Simulation summary

- Mn₃Fe₄(PO₄)₆ in P-1: r2SCAN+U magnetic moment 0.00 μB per formula unit
- nickel gallium silicide NiGaSi in F-43m: PBE magnetic moment 0.00 μB per formula unit